When fcc copper(110)/tetragonal lead tetrafluoride (001), lattice match 2 is calculated with r²SCAN+rVV10 (remark: this method failed a lab check: work of separation), the separation work is 3.75 J m-2.

We ran r²SCAN+rVV10 on α-SeO₂(100)/orthorhombic disilicon dinitride oxide (010) and found that its separation work is 1.34 J m-2, its closest atomic contact across the interface is 1.66 Å and its interfacial dipole shift is 0.52 eV.

When I4/mmm SrO2(001) on P4/nmm NdSF(001) is calculated with r²SCAN+rVV10, the separation work is 0.36 J m-2, the closest atomic contact across the interface is 2.96 Å and the interfacial dipole shift is -0.23 eV.

When tetragonal NbPd₃(112)/tetragonal tin dioxide (100), lattice match 2 is calculated with r²SCAN+rVV10 (remark: this method failed a lab check: work of separation), the separation work is 2.51 J m-2.

We ran r²SCAN+rVV10 on P4/mmm MnIr(110) on P-3m1 La2O3(01-11) (remark: this method failed a lab check: work of separation) and found that its separation work is 1.50 J m-2.

We ran r²SCAN+rVV10 on tetragonal tin(110)/cementite-type Cr₃C(010) and found that its separation work is 3.51 J m-2, its closest atomic contact across the interface is 2.65 Å and its contact potential difference Φ(Sn) − Φ(Cr₃C) is -0.164 eV.

We ran r²SCAN+rVV10 on monoclinic dicopper tin trisulfide (010)/double perovskite tricalcium tungstate (010) and found that its separation work is 1.17 J m-2, its closest atomic contact across the interface is 1.98 Å and its interfacial dipole shift is 1.45 eV.

When F-43m ZnTe(110) on P63/mmc LiO(11-20) is calculated with r²SCAN+rVV10, the separation work is 0.518 J m-2, the closest atomic contact across the interface is 2.02 Å and the interfacial dipole shift is 1.55 eV.